Simulation summary

r2SCAN gives Co2ZnTi3 [P4/mmm, #123] an elastic constant C33 of 199.4 GPa, an elastic constant C44 of 63.95 GPa, a Poisson's ratio from the Hill-averaged bulk and shear moduli of 0.360, a longitudinal sound velocity vl (polycrystalline) of 5.916 km s⁻¹, a speed of sound (shear waves, polycrystal) of 2.769 km s⁻¹ and a Debye temperature from elastic constants of 388.7 K. HSE06 predicts that YRuIrGa2 [I-4m2] has an elastic constant C33 of 195.7 GPa, an elastic constant C44 of 9.87 GPa, a Poisson's ratio from the Hill-averaged bulk and shear moduli of 0.385, a longitudinal sound velocity vl (polycrystalline) of 4.307 km s⁻¹, a speed of sound (shear waves, polycrystal) of 1.863 km s⁻¹ and a Debye temperature from elastic constants of 239.8 K. r2SCAN gives Sn8AuNi7 [P-3m1, #164] an elastic constant C33 of 212.5 GPa, an elastic constant C44 of 75.77 GPa, a Poisson's ratio from the Hill-averaged bulk and shear moduli of 0.310, a longitudinal sound velocity vl (polycrystalline) of 4.575 km s⁻¹, a speed of sound (shear waves, polycrystal) of 2.400 km s⁻¹ and a Debye temperature from elastic constants of 306.8 K. Experimentally, Ag (Fm-3m) has a C44 of 46.1 GPa (fcc, 298 K). OFR2 predicts that 3C-Ag has an elastic constant C33 of 141 GPa, an elastic constant C44 of 48.7 GPa and an elastic constant C66 of 48.7 GPa. revPBE+D3 gives alunite (KAl3S2O14H6) an elastic constant C33 of 70.0 GPa, an elastic constant C44 of 46.5 GPa and an elastic constant C66 of 68.8 GPa.